We ran r²SCAN on the XPS O 1s signal of MoCoSr2O6 (space group C2/m, #12) (reference: IrO2, in space group 136) and found that its core-electron binding energy (CEBE) measured from the VB top is 529.19 eV, its core-level shift is -0.81 eV, its initial-state shift is -1.73 eV and its screening contribution to the core-level shift is 0.93 eV.

When the XPS Gd 3d5/2 signal of Gd2SrO4 (space group Pnma, #62) is calculated with HSE06, the core-electron binding energy (CEBE) measured from the VB top is 1176.71 eV.